First-principles data

[r2SCAN+rVV10] Si-Na-B-O glass (cation ratio Si:Na:B = 59:33:8) (remark: a learned potential made the glass): avg. bond length = 1.907 Å, energy of formation = -2.764 eV atom⁻¹